Simulation summary

formula  symmetry  theory  Debye temperature derived from elastic moduli [K]
TaMo  P4/nmm  GGA-PBEsol  354.2